At the r2SCAN level, GaThZn$_{3}$ in I4mm shows a number of electrons in occupied 6d states per Th atom of 3.4, a DOS-weighted average of E − E$_{F}$ over occupied Th 6d states of -2.28 eV, a number of electrons in occupied 5f states per Th atom of 0.5, a DOS-weighted average of E − E$_{F}$ over occupied Th 5f states of -1.59 eV, a number of electrons in occupied 3d states per Zn atom of 9.9 and a DOS-weighted average of E − E$_{F}$ over occupied Zn 3d states of -7.51 eV.

According to HSE06+D3, C$_{2}$H$_{6}$N$_{10}$S$_{2}$ in P$\bar{1}$ (+1% biaxial strain in (001), no Poisson relaxation) has a theoretical direct gap E$_{g}$,dir of 3.496 eV, an E(ε) − E(0) of 0.164 meV/atom and an average in-plane normal stress (+ tensile, − compressive) of 0.540 GPa.